Q: What does PET-MAD-S 1.6 (machine-learned potential) give for Cs2TlGaBr3F3 in R3m, no. 160?
A: The cell volume V (hexagonal axes, Z = 3) is 842.3 Å³ and the volume per atom is 28.08 Å³.

Task: estimate the HSE06 result for Hg35CdO35(O3) in P1, no. 1.
Answer: unit cell volume 1348 Å³, number of formula units Z 1 and volume per atom 18.22 Å³

Q: What does MS2 give for w-indium nitride?
A: The unit cell volume (4 atoms) is 62.04 Å³.

Q: What does OFR2 give for Th2NBiS in I-4m2, no. 119?
A: The volume of the unit cell (Z = 2) is 246.3 Å³ and the volume per atom is 24.63 Å³.

Q: What does EAM (force field) give for iron (Fe) in Fm-3m, no. 225?
A: The cell volume V (4 atoms) is 48.97 Å³.

Task: estimate the r2SCAN result for LaYCo2C2 in Cm, no. 8.
Answer: cell volume (12 atoms) 200.6 Å³

Task: estimate the HSE06 result for SrSm2BeO5 in C222_1, no. 20.
Answer: volume of the unit cell 883.4 Å³, number of atoms in the cell 72 and volume per atom 12.27 Å³

Task: estimate the MACE-MPA-0 (machine-learned potential) result for Cu6B2C3O3 in Pmm2, no. 25.
Answer: unit-cell volume (14 atoms) 148.8 Å³

Task: estimate the r2SCAN+D4 result for Co2FeSi in Fm-3m.
Answer: unit cell volume 174.2 Å³, number of atoms in the cell 16 and volume per atom 10.89 Å³

Q: What does r2SCAN give for NbMoSi4 in P4/mmm, no. 123?
A: The cell volume (Z = 1) is 83.82 Å³ and the volume per atom is 13.97 Å³.

Task: estimate the PBE+D3(BJ) result for ordered InSe0.5S0.5 in P2_1/m, no. 11.
Answer: cell volume V (8 atoms) 195.4 Å³ and volume per atom 24.42 Å³

Task: estimate the r2SCAN+rVV10 result for SrPtP in P6_3/mmc, no. 194.
Answer: unit cell volume (Z = 2) 130.3 Å³

Task: estimate the PBEsol result for SmPt2Zn2 in P4/mmm.
Answer: conventional cell volume (Z = 1) 93.37 Å³ and volume per atom 18.67 Å³

Q: What does r2SCAN+rVV10 give for arsenic pentasulfide (As2S5) in Fdd2, no. 43?
A: The unit cell volume (Z = 8) is 1509 Å³.

Task: estimate the MACE-MPA-0 (machine-learned potential) result for silica (SiO2) in Pna2_1, no. 33.
Answer: volume of the unit cell 188.1 Å³ and number of atoms in the cell 12

Task: estimate the r2SCAN result for Ti3Fe4Si4 in Immm.
Answer: unit cell volume 293.0 Å³ and number of formula units Z 2

Task: estimate the r2SCAN+rVV10 result for CoNb3Se8 in Pmm2, no. 25.
Answer: unit cell volume (Z = 2) 511.7 Å³ and volume per atom 21.32 Å³

Q: What does SCAN+rVV10 give for Ba2AuAs in Fm-3m?
A: The unit cell volume (16 atoms) is 498.1 Å³ and the volume per atom is 31.13 Å³.

Q: What does MACE-MPA-0 (machine-learned potential) give for Ti3V3C5N in P4/mmm, no. 123?
A: The volume of the conventional unit cell (Z = 1) is 113.4 Å³.

Task: estimate the rMS-RPBEl result for Si5CGe4 in I-4m2, no. 119.
Answer: cell volume V 377.6 Å³ and number of formula units Z 2

Task: estimate the HSE06 result for BaTi6O13 in P-1.
Answer: unit cell volume 458.4 Å³ and number of formula units Z 2

Task: estimate the r2SCAN+rVV10 result for rubidium tetrabromoaurate (RbAuBr4) in P2_1/c, no. 14.
Answer: unit cell volume (Z = 2) 390.8 Å³

Q: What does vdW-DF3-opt2 give for AuBrCl in P2_1/m, no. 11?
A: The unit-cell volume is 161.3 Å³ and the number of atoms in the cell is 6.

Q: What does PBEsol give for neodymium tetraboride (NdB4) in P4/mbm, no. 127?
A: The unit cell volume is 211.2 Å³ and the number of atoms in the cell is 20.